DFT results

1. CuIrNi (Cmcm, orthorhombic): r2SCAN average Bader volume of Ni 10.2 Å3, average Bader volume of Ir 15.5 Å3, average Bader volume of Cu 11.0 Å3
2. Hf3In2Ta3 (I4mm, tetragonal): MACE-MPA-0 (machine-learned potential) minimum optical phonon frequency ω_min at the Γ point (imaginary modes negative) 60.65 cm⁻¹
3. MnAl, (100) film, about 8 Å thick (on the ordered crystal's own axes), with Ga for the outermost Al: optB86b-vdW+SOC work function Φ 4.79 eV
4. CoNiCl6 (P-31m), +3% uniaxial strain along [0001], other dimensions held: LDA magnetization M 0.13 μB/atom